Simulation summary

formula; space group; functional; result; observed
Zn2Au3Pd4; C2/m, #12; r2SCAN; "energy above hull 54 meV/atom; cohesive energy 3.60 eV/atom; states at Fermi level 0.27 per eV per atom; unenhanced Sommerfeld coefficient 5.76 mJ/(mol K²); density 13.68 g/cm³; formation energy with spin-orbit coupling -0.310 eV/atom"; -
CuHf3N; Cmcm, #63; r2SCAN; "energy above hull 0.0 meV/atom; cohesive energy 6.50 eV/atom; states at Fermi level 0.60 per eV per atom; unenhanced Sommerfeld coefficient 7.05 mJ/(mol K²); density 12.87 g/cm³; formation energy with spin-orbit coupling -0.949 eV/atom"; -
Cu6HfSc5; Cmmm, #65; r2SCAN; "energy above hull 13 meV/atom; cohesive energy 4.40 eV/atom; states at Fermi level 0.59 per eV per atom; unenhanced Sommerfeld coefficient 16.6 mJ/(mol K²); density 6.41 g/cm³; formation energy with spin-orbit coupling -0.242 eV/atom"; -
LaNi4Sb2; P42/mnm; r2SCAN; "energy above hull 155 meV/atom; cohesive energy 4.32 eV/atom; states at Fermi level 0.80 per eV per atom; unenhanced Sommerfeld coefficient 13.30 mJ/(mol K²); density 8.54 g/cm³; formation energy with spin-orbit coupling -0.374 eV/atom"; -
ordered TiFeCoIn0.5Ga0.5; P-4m2, #115; r2SCAN; "energy above hull 137 meV/atom; cohesive energy 4.39 eV/atom; states at Fermi level 0.43 per eV per atom; unenhanced Sommerfeld coefficient 4.04 mJ/(mol K²); density 7.88 g/cm³"; -
BiPtNi; P-3m1, #164; r2SCAN+rVV10; "energy above hull 109 meV/atom; cohesive energy 4.61 eV/atom; states at Fermi level 0.62 per eV per atom; unenhanced Sommerfeld coefficient 4.38 mJ/(mol K²); density 13.1 g/cm³; formation energy with spin-orbit coupling -0.034 eV/atom"; -
PdRh4Sr2Sb3; P-4m2, #115; r2SCAN; "energy above hull 16 meV/atom; cohesive energy 4.40 eV/atom; states at Fermi level 0.79 per eV per atom; unenhanced Sommerfeld coefficient 18.5 mJ/(mol K²); density 8.29 g/cm³; formation energy with spin-orbit coupling -0.686 eV/atom"; -
AgPd5La6; Immm, #71; r2SCAN; "energy above hull 69 meV/atom; cohesive energy 4.59 eV/atom; states at Fermi level 0.85 per eV per atom; unenhanced Sommerfeld coefficient 24.0 mJ/(mol K²); density 8.12 g/cm³"; -
Al2Hf; I4_1/amd, #141; r2SCAN; "energy above hull 37 meV/atom; cohesive energy 4.99 eV/atom; states at Fermi level 0.24 per eV per atom; unenhanced Sommerfeld coefficient 1.71 mJ/(mol K²); density 7.38 g/cm³; formation energy with spin-orbit coupling -0.475 eV/atom"; Al2Hf (P63/mmc): density 7.532 g/cm³ (X-ray)
La2Ag2Sn; Immm; r2SCAN; "energy above hull 90 meV/atom; cohesive energy 3.86 eV/atom; states at Fermi level 0.78 per eV per atom; unenhanced Sommerfeld coefficient 9.20 mJ/(mol K²); density 7.60 g/cm³; formation energy with spin-orbit coupling -0.491 eV/atom"; -
NbVRhPt; Pmmm; r2SCAN; "energy above hull 21 meV/atom; cohesive energy 6.13 eV/atom; states at Fermi level 0.64 per eV per atom; unenhanced Sommerfeld coefficient 6.00 mJ/(mol K²); density 12.27 g/cm³; formation energy with spin-orbit coupling -0.576 eV/atom"; -
CuRh(SO4)2; C2/m; r2SCAN; "energy above hull 40 meV/atom; cohesive energy 4.30 eV/atom; states at Fermi level 0.09 per eV per atom; unenhanced Sommerfeld coefficient 2.4 mJ/(mol K²); density 4.31 g/cm³"; -
Fe6MnGe6; Immm, #71; r2SCAN; "energy above hull 37 meV/atom; cohesive energy 4.23 eV/atom; states at Fermi level 0.40 per eV per atom; unenhanced Sommerfeld coefficient 12.2 mJ/(mol K²); density 7.74 g/cm³"; -
Ag6YCa5; Cmmm, #65; r2SCAN; "energy above hull 27 meV/atom; cohesive energy 2.93 eV/atom; states at Fermi level 0.74 per eV per atom; unenhanced Sommerfeld coefficient 21.1 mJ/(mol K²); density 5.24 g/cm³"; -
HfBaAs2; R-3m, #166; r2SCAN+rVV10; "energy above hull 0.0 meV/atom; cohesive energy 5.05 eV/atom; states at Fermi level 0.12 per eV per atom; unenhanced Sommerfeld coefficient 1.16 mJ/(mol K²); density 7.36 g/cm³; formation energy with spin-orbit coupling -1.289 eV/atom"; -
Zn5AuLa2; Cmcm, #63; r2SCAN; "energy above hull 15 meV/atom; cohesive energy 2.82 eV/atom; states at Fermi level 0.61 per eV per atom; unenhanced Sommerfeld coefficient 11.60 mJ/(mol K²); density 8.02 g/cm³; formation energy with spin-orbit coupling -0.498 eV/atom"; -
Zn4NiLu; P-6m2, #187; r2SCAN; "energy above hull 11 meV/atom; cohesive energy 2.83 eV/atom; states at Fermi level 0.45 per eV per atom; unenhanced Sommerfeld coefficient 6.42 mJ/(mol K²); density 8.97 g/cm³"; -
YZn3Si; I4mm; r2SCAN; "energy above hull 0.0 meV/atom; cohesive energy 3.11 eV/atom; states at Fermi level 0.18 per eV per atom; unenhanced Sommerfeld coefficient 2.10 mJ/(mol K²); density 6.06 g/cm³"; -
Mg2AgIn; P4/mmm; r2SCAN; "energy above hull 16 meV/atom; cohesive energy 2.33 eV/atom; states at Fermi level 0.31 per eV per atom; unenhanced Sommerfeld coefficient 2.88 mJ/(mol K²); density 5.54 g/cm³"; -
Ga12RuLa2; P4/nbm, #125; r2SCAN; "energy above hull 32 meV/atom; cohesive energy 3.67 eV/atom; states at Fermi level 0.27 per eV per atom; unenhanced Sommerfeld coefficient 9.4 mJ/(mol K²); density 6.87 g/cm³"; -
Mg2CuIn; I4/mmm; r2SCAN; "energy above hull 97 meV/atom; cohesive energy 2.46 eV/atom; states at Fermi level 0.29 per eV per atom; unenhanced Sommerfeld coefficient 2.76 mJ/(mol K²); density 5.04 g/cm³"; -
Y4LaCa; C2/m, #12; r2SCAN; "energy above hull 48 meV/atom; cohesive energy 3.70 eV/atom; states at Fermi level 0.94 per eV per atom; unenhanced Sommerfeld coefficient 13.26 mJ/(mol K²); density 4.18 g/cm³"; -
Al4Cu2Ni; I4/mmm, #139; r2SCAN; "energy above hull 93 meV/atom; cohesive energy 4.13 eV/atom; states at Fermi level 0.22 per eV per atom; unenhanced Sommerfeld coefficient 3.64 mJ/(mol K²); density 5.05 g/cm³"; -
Pt3CuZn4; I4/mmm; r2SCAN; "energy above hull 6 meV/atom; cohesive energy 3.86 eV/atom; states at Fermi level 0.23 per eV per atom; unenhanced Sommerfeld coefficient 4.40 mJ/(mol K²); density 13.68 g/cm³; formation energy with spin-orbit coupling -0.486 eV/atom"; -